Li₄NiSi₂O₇ (Cc) was studied in r2SCAN+U (remark: the magnetic order is undecided), where its M_tot equals 0.00 μB per formula unit.
WBeB (Pnma) was studied in DFT-PBE, where its total magnetic moment equals 0.00 μB per formula unit.
Within r2SCANh, SrMg₁₂Zn₂₃O₃₆ (Cm) is found to have a M_tot of 0.00 μB per formula unit.
Within DFT-HSE06, V₂IrTe₆ (C2/m) (remark: other calculations of this phase find no net moment) is found to have a total spin moment per formula unit of 3.72 μB.
Y₃SnC (Pm3̄m) was studied in DFT-r2SCAN, where its net moment per formula unit equals 0.00 μB.
Within DFT-r2SCAN, V₂CoH₆ (Immm) is found to have a magnetic moment of 0.00 μB per formula unit.
Within DFT-r2SCAN, MoRe2B6 (R-3m) is found to have a magnetic moment of 0.00 μB per formula unit.
Within DFT-PBEsol, LaCeCl₆ (P6̄) (remark: another spin order may be lower) is found to have a total spin moment of 1.00 μB/formula unit.
Within PBEsol+SOC, TaTiCN (P6̄m2) is found to have a magnetic moment of 0.21 μB/formula unit.
AcVO₄ (I4₁/amd) was studied in r2SCAN+U, where its net magnetic moment equals 0.00 μB/formula unit.
Within r2SCAN+U, Na₄NiTeO₆ (P1̄) is found to have a net moment of 2.00 μB/formula unit.
Co₂Ni₂GeSi₃ (Fmm2) was studied in BEEF-vdW (remark: another spin order may be lower), where its total spin moment per formula unit equals 0.65 μB.
Within DFT-r2SCAN, Mg₆Bi₃Sb (R3̄) is found to have a net moment per formula unit of 0.00 μB.
Fe3Pt4In (Pmmm) was studied in DFT-HSE06 (remark: another spin order may be lower), where its net magnetisation per formula unit equals 10.85 μ_B.
Within DFT (LDA), TiVO₄ (Cm) is found to have a magnetic moment per formula unit of 1.00 μB.
Within r2SCAN+U, Ba₃Fe₂HfO₈ (P3̄m1) is found to have a net magnetic moment of 0.00 μB per formula unit.